r²SCAN gives Sn2Nb3O9 (I23) a ρ of 5.67 g/cm^3, a formation energy ΔE_cp relative to the most competing phases of 169 meV/atom, a cohesive energy of the solid of 6.00 eV atom⁻¹ and a N(E_F) of 0.23 per eV per atom.
r²SCAN+rVV10 predicts that amorphous Ta–Zr–O (25.1 at.% Ta, 4.1 at.% Zr and 70.8 at.% O) (remark: a learned potential made the glass) has a mass density of 7.317 g/cm^3, a Young's modulus (Y) of 96.227 GPa, a mean cationic coordination number ⟨CN⟩ of 5.690, an average bond distance of 1.979 Å and an E_form of -3.098 eV atom⁻¹.
r²SCAN+rVV10 gives amorphous Ta–Ti–W–Zr–O (13.8 at.% Ta, 6.2 at.% Ti, 4.7 at.% W, 4.7 at.% Zr and 70.5 at.% O) (remark: a learned potential made the glass) a mass density of 6.435 g/cm^3, a Young's modulus (Y) of 97.759 GPa, a mean cationic coordination number ⟨CN⟩ of 5.732, an average bond distance of 1.977 Å and an E_form of -3.004 eV atom⁻¹.
r²SCAN+rVV10 gives Ca8PbBi5 (I-4) a ρ of 5.86 g/cm^3, a formation energy ΔE_cp relative to the most competing phases of 35 meV/atom and a cohesive energy of the solid of 3.36 eV atom⁻¹.
r²SCAN+rVV10 gives NiSi2S5 (P2_1) a ρ of 2.92 g/cm^3, a formation energy ΔE_cp relative to the most competing phases of 59 meV/atom and a cohesive energy of the solid of 4.38 eV atom⁻¹.
r²SCAN+rVV10 gives amorphous Zr32Ta27Al26Hf15 oxide (remark: a learned potential made the glass) a mass density of 6.50 g/cm^3.
r²SCAN gives La2Pd4Zn3Sn (P-4m2) (remark: elastically unstable) a ρ of 8.35 g/cm^3.
r²SCAN predicts that amorphous FeBP (atomic ratio Fe:B:P = 56:22:22) (remark: a learned potential made the glass) has a mass density of 6.323 g/cm^3, a ⟨CN⟩ of 10.535, an average bond distance of 2.385 Å and an E_form of -0.054 eV atom⁻¹.
r²SCAN predicts that TiMo2Ga9 (Fmmm) has a ρ of 7.993 g/cm^3, a mean NN distance of 2.634 Å, an a-axis lattice constant of 5.300 Å, a cell length b of 8.534 Å, a lattice constant c of 15.93 Å and a Ga-site bond length averaged over the 12 nearest neighbours of 2.778 Å.
r²SCAN predicts that Rb3MgTiBr9 (P6_3) has a ρ of 3.81 g/cm^3, a formation energy ΔE_cp relative to the most competing phases of 14 meV/atom and a cohesive energy of the solid of 3.21 eV atom⁻¹.
r²SCAN predicts that Ga3AlTa2Sb2O16 (P1) has a ρ of 7.09 g/cm^3, a formation energy ΔE_cp relative to the most competing phases of 20 meV/atom and a cohesive energy of the solid of 5.59 eV atom⁻¹.
r²SCAN gives VCr5Ge2 (P-4m2) a ρ of 7.89 g/cm^3.
r²SCAN+U predicts that NiV2O6 (Pbam) has a ρ of 3.84 g/cm^3 and a formation energy ΔE_cp relative to the most competing phases of 22 meV/atom.
In the lab, Sn3N4 (Fd-3m) shows a density of 7.42 g/cm³ (γ, spinel). PBEsol predicts that spinel Sn3N4 (Fd-3m) has a ρ of 7.41 g/cm^3 and a formation energy ΔE_cp relative to the most competing phases of 92 meV/atom.
r²SCAN predicts that Nb3Mo2Tc3 (Pmmm) has a ρ of 9.97 g/cm^3, a formation energy ΔE_cp relative to the most competing phases of 34 meV/atom, a cohesive energy of the solid of 6.45 eV atom⁻¹ and a N(E_F) of 0.34 per eV per atom.
r²SCAN+rVV10 predicts that amorphous Hf–Al–Si–O (25.8 at.% Hf, 6.5 at.% Al, 2.1 at.% Si and 65.6 at.% O) (remark: a learned potential made the glass) has a mass density of 8.135 g/cm^3, a Young's modulus (Y) of 144.954 GPa, a mean cationic coordination number ⟨CN⟩ of 5.907, an average bond distance of 2.045 Å and an E_form of -3.573 eV atom⁻¹.